First-principles data

- monoclinic Ta2Nb2C5 [Cm, no. 8], -2.4% isotropic strain within the (001) plane: r2SCAN density of states within about 0.2 eV of the Fermi level 0.352 states/eV per atom, energy relative to the unstrained cell 26.37 meV/atom, mean in-plane stress, positive in tension -14.97 GPa
- Fe6AlSnC2 [P4/mmm], P4/mmm order with 33% unlike pairs: r2SCAN density of states within about 0.4 eV of the Fermi level 0.692 states/eV per atom, spin polarisation near the Fermi level -44.75 %, largest spin moment on one atom 2.046 μB, energy relative to the Fm-3m order -4.507 meV/atom
- 1T-NiTe2: r2SCAN+rVV10 density 7.66 g/cm³, energy above competing phases -22 meV/atom, cohesive energy 3.52 eV/atom, states at Fermi level 0.51 per eV per atom [lab value: density = 7.72 g/cm³ (directly measured)]
- cubic K3FeF6 [Fm-3m, no. 225]: r2SCAN+U formation energy -2.91 eV per atom
- orthorhombic NiP [Pbca, no. 61]: HSE06 + SOC undoped conductivity over relaxation time (300 K) 150 ×10¹⁸ per Ω m s, undoped conductivity over relaxation time (600 K) 150 ×10¹⁸ per Ω m s, undoped conductivity over relaxation time (900 K) 160 ×10¹⁸ per Ω m s
- KTlZrF8 [C2/c], (130) surface: r2SCAN surface energy 0.38 J/m²
- trigonal Co2CdGe2 [P-3m1, no. 164]: r2SCAN lowest optical phonon at the zone centre (negative if imaginary) 110.7 cm⁻¹
- orthorhombic BiInS3 [Pnma, no. 62], T = 300 K: r2SCAN+rVV10 cubic forces at classical thermal displacements percent of harmonic 18, four phonon percent of heat carrying phonons scattering 7, tunnelling percent of conductivity 15
- α-Fe2O3 [R-3c, no. 167]: HSE06 theoretical band gap 2.25 eV [lab value: band gap = 2.2 eV (hematite)]
- Si3Ge(112) [diamond structure (110)]/CdZnTe2(100) [zincblende (110)]: r2SCAN+rVV10 work of separation 1.21 J/m², shortest distance across 2.32 Å, interface dipole 0.54 eV
- orthorhombic Sr2Cu5Ge3 [Ibam, no. 72]: r2SCAN electrons per atom (filled shells, Cu 3d) 9.8, band centre from the Fermi level (filled shells, Cu 3d) -3.10 eV, electrons per atom (filled shells, Ge 4s) 1.6, band centre from the Fermi level (filled shells, Ge 4s) -8.52 eV, electrons per atom (filled shells, Ge 4p) 3.6, band centre from the Fermi level (filled shells, Ge 4p) -2.70 eV
- Sc5GaSn3 [P63/mcm]: r2SCAN log moment slope with log volume 3.10, hydrostatic bulk modulus 76.9 GPa